Simulation summary

## MnSe (R-3m)
WC results
unit cell volume (hexagonal axes): 112.2 Å³
number of atoms in the cell: 6

## Zr3Pd (Pm-3n)
DFT-HSE06 results
unit cell volume: 163.5 Å³
number of formula units Z: 2
volume per atom: 20.44 Å³

## antiperovskite Mg3AsN (Pm-3m)
DFT-HSE06 results
unit cell volume: 74.30 Å³
number of formula units Z: 1

## Li2TlSe2 (I4/mmm)
vdW-DF-cx results
unit cell volume (Z = 2): 224.5 Å³

## Ti16OsCu5Te2 (P1)
HSE06+D3 results
unit cell volume: 362.2 Å³
number of formula units Z: 1

## CaHf2Pt3 (P4/mmm)
AM05 results
unit cell volume: 115.8 Å³
number of formula units Z: 1

## HfSi5N8 (F-43m)
PET-OMAD-S (machine-learned potential) results
unit cell volume: 514.3 Å³
number of formula units Z: 4
volume per atom: 9.184 Å³

## Lu2Ni2Al (Immm)
DFT-r2SCAN results
unit cell volume (Z = 2): 174.9 Å³

## ordered ScHf0.5Zr0.5NO2 (C2)
DFT-PBEsol results
unit cell volume: 243.9 Å³
number of atoms in the cell: 20

## Y2GeSe4 (Fd-3m)
r2SCAN+rVV10 results
unit cell volume: 1610 Å³
number of atoms in the cell: 56

## AlNb2N3 (P63/mmc)
DFT-r2SCAN results
unit cell volume (12 atoms): 119.2 Å³

## ordered Hf0.5Zr0.5O2 (Pc)
MACE-MPA-0 (machine-learned potential) results
unit cell volume: 144.4 Å³
number of atoms in the cell: 12
volume per atom: 12.03 Å³